Within DFT-r2SCAN, ZnIrRuZr in Pmmm is found to have an energy above the ground-state hull of 57 meV per atom, an atomisation energy per atom of 5.70 eV/atom, a density of states at the Fermi level of 0.57 per eV per atom, a γ_bare of 5.40 mJ/(mol K²), a ρ of 12.17 g/cc and a heat of formation with spin-orbit effects included of -0.543 eV/atom.
Within DFT-r2SCAN, AgSr3F7 in Cmcm is found to have a lattice vibrational entropy at 50 K of 40 J/(mol K), a lattice vibrational entropy at 100 K of 113 J/(mol K), a lattice vibrational entropy at 200 K of 246 J/(mol K), a lattice vibrational entropy at 298 K of 343 J/(mol K), a lattice vibrational entropy at 600 K of 526 J/(mol K) and a lattice vibrational entropy at 1000 K of 663 J/(mol K).
Within r2SCAN+rVV10, Ag5Te2Se2 in C2/m is found to have an energy above the ground-state hull of 93 meV per atom, an atomisation energy per atom of 2.92 eV/atom, a density of states at the Fermi level of 0.32 per eV per atom, a γ_bare of 6.84 mJ/(mol K²), a ρ of 7.34 g/cc and a heat of formation with spin-orbit effects included of -0.002 eV/atom.
Within PBEsol+DMFT, Co3W in I4/mmm is found to have a γ of 15.596 mJ/(mol K²).
Within DFT-r2SCAN, Sn2CuNiLa in P4/nmm is found to have an energy above the ground-state hull of 44 meV per atom, an atomisation energy per atom of 4.32 eV/atom, a density of states at the Fermi level of 0.48 per eV per atom, a γ_bare of 5.70 mJ/(mol K²), a ρ of 7.89 g/cc and a heat of formation with spin-orbit effects included of -0.519 eV/atom.
Rh2TiHf in Fm-3m was studied in DFT-r2SCAN, where its energy above the ground-state hull equals 88 meV per atom, its atomisation energy per atom equals 6.29 eV/atom, its density of states at the Fermi level equals 1.14 per eV per atom, its γ_bare equals 10.72 mJ/(mol K²), its ρ equals 11.19 g/cc and its heat of formation with spin-orbit effects included equals -0.808 eV/atom.
Ga4Re3MnSi4 in I4mm (-1.5% uniaxial strain along [110]) was studied in PBEsol+DMFT, where its γ equals 1.48 mJ/(mol K²).
amorphous Ge38As31Te31 was studied in r2SCAN+rVV10 (remark: a learned potential made the glass), where its vibrational entropy at 300 K equals 4.99 k_B per atom and its zero-point energy per atom equals 25.0 meV per atom.
Within DFT-r2SCAN, W74Ni26 glass (remark: a learned potential made the glass) is found to have a density of states at the Fermi level of 0.75 per eV per atom and a bare electronic specific heat coefficient of 2.2 ×10⁻⁴ k_B/K per atom.
Within PBEsol+DMFT, Ni4CuSe8 in F-43m is found to have a γ of 22.06 mJ/(mol K²).
Within DFT-r2SCAN, In4PAsBi2 in P-42m is found to have a lowest zone-centre optic mode frequency (negative when imaginary) of 32.91 1/cm, an average linear CTE at 300 K of 4.747 10⁻⁶/K, a Grüneisen constant γ at 300 K of 0.542, a molar heat capacity at constant pressure and 300 K of 191.84 J/(mol K) and an entropy (298.15 K) of 346.16 J/(mol K).
Ru6Cd5P in Immm was studied in PBEsol+DMFT, where its γ equals 58.43 mJ/(mol K²).
Rh7Er4Sb6 in Im-3m was studied in DFT-r2SCAN, where its lattice vibrational entropy at 50 K equals 83 J/(mol K), its lattice vibrational entropy at 100 K equals 253 J/(mol K), its lattice vibrational entropy at 200 K equals 502 J/(mol K), its lattice vibrational entropy at 298 K equals 661 J/(mol K), its lattice vibrational entropy at 600 K equals 952 J/(mol K) and its lattice vibrational entropy at 1000 K equals 1168 J/(mol K).
CrMnNa2Te4 in P2/m was studied in r2SCAN+rVV10, where its energy above the ground-state hull equals 22 meV per atom, its atomisation energy per atom equals 3.16 eV/atom, its density of states at the Fermi level equals 0.27 per eV per atom, its γ_bare equals 5.12 mJ/(mol K²), its ρ equals 5.24 g/cc and its heat of formation with spin-orbit effects included equals -0.719 eV/atom.
Within PBEsol+DMFT, In2AgAuNi in P3m1 is found to have a γ of 7.300 mJ/(mol K²).
Within r2SCAN+rVV10, Ti3Se2 in I4/mmm is found to have an energy above the ground-state hull of 43 meV per atom, an atomisation energy per atom of 5.09 eV/atom, a density of states at the Fermi level of 0.39 per eV per atom, a γ_bare of 4.55 mJ/(mol K²) and a ρ of 5.39 g/cc.
Within PBEsol+DMFT, Nb3Te2 in I4/mmm (-2% biaxial strain in the (001) plane) is found to have a γ of 5.485 mJ/(mol K²).
RuTmB2 in Pnma was studied in DFT-r2SCAN, where its energy above the ground-state hull equals 0.0 meV per atom, its density of states at the Fermi level equals 0.59 per eV per atom, its γ_bare equals 5.56 mJ/(mol K²) and its ρ equals 10.07 g/cc.
Within DFT-r2SCAN, Rh3NiY2As4 in P-4m2 is found to have an energy above the ground-state hull of 122 meV per atom, an atomisation energy per atom of 4.96 eV/atom, a density of states at the Fermi level of 0.58 per eV per atom, a γ_bare of 13.7 mJ/(mol K²) and a ρ of 8.07 g/cc.
Zr2CoP2 in P63/mmc was studied in DFT-r2SCAN, where its energy above the ground-state hull equals 24 meV per atom, its atomisation energy per atom equals 5.86 eV/atom, its density of states at the Fermi level equals 0.25 per eV per atom, its γ_bare equals 2.95 mJ/(mol K²) and its ρ equals 6.30 g/cc.
Within PBEsol+DMFT, Ti2Fe2Ir2SnAl in P-4m2 (-1% uniaxial strain along [110]) is found to have a γ of 27.856 mJ/(mol K²).
ZnV in Cmme was studied in DFT-r2SCAN, where its atomisation energy per atom equals 3.14 eV/atom, its density of states at the Fermi level equals 0.49 per eV per atom, its γ_bare equals 2.32 mJ/(mol K²) and its ρ equals 7.16 g/cc.
Experiment gives Nb3FeS6 (P6322) a density of 4.99 g/cm³ (X-ray). Within DFT-r2SCAN, Nb3FeS6 in P6322 is found to have an energy above the ground-state hull of 0.0 meV per atom, an atomisation energy per atom of 5.37 eV/atom, a density of states at the Fermi level of 0.48 per eV per atom, a γ_bare of 11.4 mJ/(mol K²) and a ρ of 4.90 g/cc.
Within DFT (LDA), B2 YMg in Pm-3m is found to have an average linear CTE at 300 K of 13.99 10⁻⁶/K, a Grüneisen constant γ at 300 K of 1.215, a molar heat capacity at constant pressure and 300 K of 49.64 J/(mol K) and an entropy (298.15 K) of 72.64 J/(mol K).